| formula | space group | functional | result |
|---|---|---|---|
| GaAlSb2 | R3m | DFT-PBE | cell volume (hexagonal axes) 361.5 Å³; number of formula units Z 3; volume per atom 30.13 Å³ |
| BiMgO2Cl | P2_1/m | r2SCAN+rVV10 | cell volume 176.0 Å³; number of atoms in the cell 10 |
| RaSr2I2Br4 | P-3m1 | vdW-DF3-opt2 | cell volume 344.4 Å³; number of atoms in the cell 9 |
| HfZr3Si8 | Cm | DFT-PBEsol | cell volume 388.7 Å³; number of formula units Z 2; volume per atom 16.20 Å³ |
| TiFe2Ni8Ga4Ge | P4/mmm | DFT-r2SCAN | cell volume 190.9 Å³; number of formula units Z 1 |
| Tl3ZnMn2F9 | P-3m1 | r2SCAN+U | cell volume (Z = 1) 222.4 Å³; volume per atom 14.83 Å³ |
| PSnF7 | P-1 | r2SCAN+rVV10+SOC | cell volume 219.2 Å³; number of formula units Z 2; volume per atom 12.18 Å³ |
| LaIrP | I4_1md | DFT-PBE | cell volume (Z = 4) 249.4 Å³; volume per atom 20.78 Å³ |
| CuAu-ordered Ga2PAs | - | GFN1-xTB (tight binding) | cell volume 92.76 Å³; number of formula units Z 1 |
| Li3BrICl | Cc | PET-OMAD-S (machine-learned potential) | cell volume (Z = 4) 600.8 Å³ |
| Al2PN | P-4m2 | DFT-PBE | cell volume 60.21 Å³; number of atoms in the cell 4 |
| HfGeF8 | Cccm | r2SCAN+rVV10 | cell volume 529.2 Å³; number of atoms in the cell 40 |
| Mg4AgGa5 | P4/mmm | DFT-PBEsol | cell volume 179.9 Å³; number of formula units Z 1 |
| ordered Cd0.5Zn0.5Se | P3m1 | DFT-PBEsol | cell volume (4 atoms) 100.6 Å³ |
| Cu2NiSn3S8 | R-3m | r2SCAN+rVV10 | cell volume (hexagonal axes) 814.0 Å³; number of atoms in the cell 42 |
| SnGeO4 | P21/c | DFT-PBE | cell volume (12 atoms) 133.4 Å³ |
| ScGe2SbS5 | Cm | DFT-HSE06 | cell volume 426.0 Å³; number of formula units Z 2; volume per atom 23.67 Å³ |
| LaPt3B | P6/mmm | DFT-r2SCAN | cell volume (10 atoms) 175.8 Å³ |
| NaCdSbS3 | C2/c | r2SCAN+rVV10 | cell volume 1092 Å³; number of atoms in the cell 48 |
| Pd3S | Cmcm | DFT-HSE06 | cell volume 250.5 Å³; number of atoms in the cell 16 |
| ordered Sc0.5In0.5N | P4/mmm | DFT (LDA) | cell volume (4 atoms) 46.90 Å³ |
| V2CoGa | Immm | DFT-PBEsol | cell volume 96.95 Å³; number of formula units Z 2 |
| ScCu4Sn | F-43m | DFT-PBEsol | cell volume (Z = 4) 344.8 Å³ |
| Sr2Ga2Te5 | Pna21 | DFT-r2SCAN | cell volume 1263 Å³; number of atoms in the cell 36; volume per atom 35.08 Å³ |